{"compound": "BaSr₂Al₃Si₃H₃", "space_group": "R3", "method": "PBEsol", "direction-averaged CLTE at room temperature [×10⁻⁶ K⁻¹]": 12.45, "Grüneisen γ(300 K)": 1.147, "molar heat capacity at constant pressure and 300 K [J/(mol K)]": 222.4, "entropy at 298.15 K [J/(mol K)]": 272.3}
{"compound": "NaGaTe2", "space_group": "I4/mcm", "system": "element: Na", "method": "a learned potential, harmonic, at constant volume, on a structure that the potential relaxed and DFT didn't", "harmonic heat capacity at 298 K by a learned potential [J/(mol K)]": 96.8}
{"compound": "NiSi₄P₃", "space_group": "Pmm2", "method": "PBEsol, quasi-harmonic to first order, at constant pressure, with the electrons' part, if any", "isobaric heat capacity Cp at room temperature (PBEsol) [J/(mol K)]": 165.6}
{"compound": "Zn4TeO3", "space_group": "P-43m", "method": "PBEsol", "direction-averaged CLTE at room temperature [×10⁻⁶ K⁻¹]": 8.422, "Grüneisen γ(300 K)": 1.065, "molar heat capacity at constant pressure and 300 K [J/(mol K)]": 178.24, "entropy at 298.15 K [J/(mol K)]": 234.64}
{"compound": "HfAg₂In", "space_group": "Fm3̄m", "method": "PET-OMAD-S (machine-learned potential)", "lowest zone-center optical phonon frequency (negative if imaginary) [cm^-1]": 110.7, "direction-averaged CLTE at room temperature [×10⁻⁶ K⁻¹]": 15.30, "Grüneisen γ(300 K)": 2.374, "molar heat capacity at constant pressure and 300 K [J/(mol K)]": 100.64, "entropy at 298.15 K [J/(mol K)]": 179.32}
{"compound": "hexagonal diamond Si", "space_group": "P63/mmc", "method": "PBE", "lowest zone-center optical phonon frequency (negative if imaginary) [cm^-1]": 102.1, "linear thermal expansivity normal to the c-axis at room temperature [×10⁻⁶ K⁻¹]": 2.388, "linear thermal expansion coefficient parallel to the c axis at room temperature [×10⁻⁶ K⁻¹]": 2.823, "Grüneisen γ(300 K)": 0.412, "molar heat capacity at constant pressure and 300 K [J/(mol K)]": 20.10, "entropy at 298.15 K [J/(mol K)]": 19.70, "observed": "Si (Fd-3m): Grüneisen parameter = 0.44 (single crystal, 300 K), standard entropy = 18.83 J/(mol K) (298.15 K); Si (diamond cubic, Fd-3m): linear thermal expansion coefficient = 2.5 10⁻⁶/K (298 K); Si (diamond structure, Fd-3m): linear thermal expansion coefficient = 2.6 10⁻⁶/K (298 K); Si (α): heat capacity = 19.7 J/(mol K)"}
{"compound": "LiTlO2", "space_group": "I41/amd", "system": "element: Li", "method": "r2SCAN, harmonic, at constant volume", "Cv (r2SCAN, harmonic, T = 298 K) [J/(mol K)]": 87.2}
{"compound": "LiAlPoTe", "space_group": "I212121", "method": "PET-MAD, harmonic, at constant volume, on a structure that the potential relaxed and DFT didn't", "harmonic heat capacity at 298 K by a learned potential [J/(mol K)]": 91.2}
{"compound": "HfTiMo", "space_group": "Imma", "method": "a learned potential, harmonic, on a structure that the potential relaxed and DFT didn't", "edge ratio ν_high/ν_low of the lowest-lying vibrational band gap predicted by an ML potential (1 for a gapless spectrum)": 1, "zero-point energy from a machine-learned potential [meV atom⁻¹]": 28.0, "S_vib (298 K, MLIP) [J/(mol K)]": 107.4}
{"compound": "K₆Gd₄O₉", "space_group": "P2/m", "method": "a learned potential, harmonic, on a structure that the potential relaxed and DFT didn't", "edge ratio ν_high/ν_low of the lowest-lying vibrational band gap predicted by an ML potential (1 for a gapless spectrum)": 1, "zero-point energy from a machine-learned potential [meV atom⁻¹]": 43.3, "S_vib (298 K, MLIP) [J/(mol K)]": 524}
{"compound": "ordered Mg₀.₄Hg₀.₄Zn₀.₂Pd", "space_group": "P4/mmm", "method": "PBEsol, quasi-harmonic to first order, at constant pressure, with the electrons' part, if any", "isobaric heat capacity Cp at room temperature (PBEsol) [J/(mol K)]": 49.4}
{"compound": "KCu₃Te₃", "space_group": "Pm3̄n", "system": "element: K", "method": "a learned potential, harmonic, on a structure that the potential relaxed and DFT didn't", "edge ratio ν_high/ν_low of the lowest-lying vibrational band gap predicted by an ML potential (1 for a gapless spectrum)": 1.14, "zero-point energy from a machine-learned potential [meV atom⁻¹]": 20.7, "S_vib (298 K, MLIP) [J/(mol K)]": 318.5, "centroid of the K partial VDOS from a machine-learned force field (MLFF) [cm^-1]": 88, "rms displacement of K along one axis at 298 K from a machine-learned potential [Å]": 0.177}
{"compound": "Rh₃Pb₇", "space_group": "Im3̄m", "method": "a learned potential, quasi-harmonic to first order, at constant pressure, on a structure that the potential relaxed and DFT didn't", "Cp at room temperature (MLIP) [J/(mol K)]": 252}
{"compound": "La₃Si₂As₂", "space_group": "R3̄m", "method": "PBEsol, quasi-harmonic to first order, at constant pressure, with the electrons' part, if any", "isobaric heat capacity Cp at room temperature (PBEsol) [J/(mol K)]": 169.4}
{"compound": "RhO₂", "space_group": "P4₂/mnm", "system": "double counting: following, kelvin: 600", "method": "PBEsol+DMFT at 600 K", "magnetic-ion share of the DMFT DOS at the gap edge where that share is smaller (0 if gapless or if a wide band sets the gap) [%]": 0.0, "electronic heat capacity coefficient by DMFT [mJ/(mol K²)]": 6.3}
{"compound": "ordered Zr₀.₅Ti₀.₅N", "space_group": "R3̄m", "method": "PBEsol", "lowest zone-center optical phonon frequency (negative if imaginary) [cm^-1]": 178.6, "direction-averaged CLTE at room temperature [×10⁻⁶ K⁻¹]": 6.800, "linear thermal expansivity normal to the c-axis at room temperature [×10⁻⁶ K⁻¹]": 6.909, "linear thermal expansion coefficient parallel to the c axis at room temperature [×10⁻⁶ K⁻¹]": 6.584, "Grüneisen γ(300 K)": 1.844, "molar heat capacity at constant pressure and 300 K [J/(mol K)]": 39.20}